compound	space group	method	result
KLiO6Ta2	R3, #146	PBE	cell volume V (hexagonal axes) 379.5 Å³; number of formula units Z 3; volume per atom 12.65 Å³
Pb2S3SeSn2	Cm, #8	r2SCAN	cell volume V (16 atoms) 428.2 Å³; volume per atom 26.76 Å³
CdKTl	Pnma, #62	r2SCAN	cell volume V (Z = 4) 393.6 Å³; volume per atom 32.80 Å³
PbS (lead sulfide)	P4_2/mmc, #131	PBEsol	cell volume V (Z = 2) 122.8 Å³; volume per atom 30.69 Å³
Cd2Sn2Sr	P2_1/m, #11	PET-OMat-S (machine-learned potential)	cell volume V 291.9 Å³; number of atoms in the cell 10; volume per atom 29.19 Å³
Al6As3GaN4	R3m, #160	PBEsol	cell volume V (hexagonal axes) 628.0 Å³; number of atoms in the cell 42
Cs2Rb2HgBi2	R-3m	PET-MAD-S 1.6 (machine-learned potential)	cell volume V (hexagonal axes, 21 atoms) 1166 Å³
Cu2ZnSnS4	I-42m	PET-MAD-S 1.6 (machine-learned potential)	cell volume V (Z = 2) 317.9 Å³
Mg2O3Zn	Immm, #71	PET-OMAD-S (machine-learned potential)	cell volume V (12 atoms) 113.9 Å³
Bi2O6Sr	P-31m, #162	PBE	cell volume V 149.7 Å³; number of formula units Z 1; volume per atom 16.64 Å³
MnTiV2	Immm, #71	r2SCAN	cell volume V 105.5 Å³; number of atoms in the cell 8; volume per atom 13.18 Å³
As2K2Si	Ibam, #72	r2SCAN+rVV10	cell volume V (20 atoms) 579.4 Å³; volume per atom 28.97 Å³
AuPt	P4/mmm, #123	r2SCAN	cell volume V 32.77 Å³; number of formula units Z 1
B7CaKSi	Pmc2_1, #26	r2SCAN	cell volume V (Z = 2) 242.2 Å³
Ge2PdPt3Si2	Pm, #6	PET-MAD-S 1.6 (machine-learned potential)	cell volume V 125.9 Å³; number of formula units Z 1; volume per atom 15.73 Å³
Br4Cl2Li3Y	C2, #5	r2SCAN+rVV10	cell volume V (Z = 2) 483.4 Å³